Fr₂I₆Th (P-3m1, No. 164) by PET-MAD-S 1.6 (machine-learned potential) -> unit cell volume (Z = 1) 464.0 Å³, volume per atom 51.55 Å³